[vdW-DF-cx] LaTaO4 in I41/amd: unit cell volume (24 atoms) = 396.8 Å³
[DFT (PBEsol)] Sc4NiPd3Sb4 (scandium nickel palladium antimonide) in P-43m: unit cell volume = 242.3 Å³, number of atoms in the cell = 12, volume per atom = 20.19 Å³
[BEEF-vdW] Al2GaBAs4 in Pmm2: unit cell volume = 169.6 Å³, number of formula units Z = 1
[r2SCAN meta-GGA] Sr3SiS in Pm-3m: unit cell volume (Z = 1) = 173.6 Å³
[SevenNet-l3i5 (machine-learned potential)] Li-Ca-Cu-Al compound LiCaCuAl in F-43m: unit cell volume (Z = 4) = 289.7 Å³
[r2SCAN meta-GGA] lithium hafnate in C2/c: unit cell volume (24 atoms) = 238.6 Å³
[DFT (PBEsol)] Pt-Pd-Sn compound Pt3Pd4Sn in C2/m: unit cell volume = 244.1 Å³, number of atoms in the cell = 16
[r²SCAN+rVV10] Ga2SrSiS6 in P1: unit cell volume = 221.1 Å³, number of formula units Z = 1
[r²SCAN+D3(BJ)] Cs2AuPI6 in P4/mmm: unit cell volume (Z = 1) = 378.8 Å³
[r2SCAN meta-GGA] BiTiF6 (bismuth titanium fluoride) in R-3: unit cell volume (hexagonal axes, 24 atoms) = 371.3 Å³, volume per atom = 15.47 Å³
[SOGGA] Ni-Pt-Cu-Ga compound NiPt5Cu4Ga2 in C2/m: unit cell volume (Z = 2) = 314.1 Å³
[DFT (PBEsol)] ordered Mg0.5Cd0.5S in P3m1: unit cell volume = 94.65 Å³, number of atoms in the cell = 4